Computed values

crystal  symmetry  theory  remark  total magnetic moment [μB per formula unit]
orthorhombic Fe4Ni5Ge3  Imm2  r2SCAN  -  12.65
Cs2Rb6AuTl6In5  R-3  r2SCAN+rVV10  -  0.00
Ru4IrCoSi2  P-4m2  r2SCAN  another spin order may be lower  4.84
BaMnF6  R-3m  r2SCAN+U  -  3.00
orthorhombic trivanadium heptoxide  Pbca  r2SCAN+U  -  0.00
cubic Y2PtTl  Fm-3m  r2SCAN  -  0.00
rhombohedral Mn2NF  R-3m  HSEsol  not the ground state  8.46
PdPt3  I4/mmm  r2SCAN  -  1.45